Computed values

| compound | symmetry | theory | result |
|---|---|---|---|
| tetragonal Pb1 Se3 Sn1 Zn1 | I4mm, tetragonal | BEEF-vdW | cell volume V 331.6 Å³; number of formula units Z 2 |
| monoclinic La1 O5 Sc1 Si1 | C2/c, monoclinic | DFT (PBE) | cell volume V 423.4 Å³; number of formula units Z 4 |
| orthorhombic Nb8 Pd1 | Fmmm, orthorhombic | DFT (r2SCAN) | cell volume V (Z = 4) 634.2 Å³; volume per atom 17.62 Å³ |
| NaCl-type hafnium(IV) carbide | - | DFT (PBE) | cell volume V (8 atoms) 101.1 Å³; volume per atom 12.64 Å³ |
| Y5Sn3 | P63/mcm | DFT (r2SCAN) | cell volume V 458.1 Å³; number of formula units Z 2; volume per atom 28.63 Å³ |
| BiGaO3 | C2/m | SevenNet-l3i5 (machine-learned potential) | cell volume V (Z = 4) 276.3 Å³; volume per atom 13.82 Å³ |
| ReFeSi | P3m1 | DFT (r2SCAN) | cell volume V (6 atoms) 75.06 Å³; volume per atom 12.51 Å³ |
| rhombohedral Al1 Co1 Fe3 | R-3m, rhombohedral | DFT (r2SCAN) | cell volume V (hexagonal axes, Z = 6) 352.8 Å³ |